We ran r2SCAN+rVV10 on amorphous Ge22Te46Se32 (remark: a learned potential made the glass; this method failed its lab check; its conductivities tend to be low) and found that its kAF (T = 100 K) is 0.119 W/m-K, its kAF (T = 150 K) is 0.123 W/m-K, its kAF (T = 200 K) is 0.125 W/m-K, its kAF (T = 250 K) is 0.126 W/m-K, its kAF (T = 400 K) is 0.127 W/m-K and its kAF (T = 500 K) is 0.127 W/m-K.

When Ba2GaAsP (Pmmn) is calculated with r2SCAN+rVV10, the reflection dip wavelength λ_dip is 590 nm and the reflectance R(λ_dip) is 29 %.